Q: What does r²SCAN give for the Np-Co-Pt compound NpCoPt (space group Imma, #74)?
A: The magnetic moment per formula unit is 2.92 μB.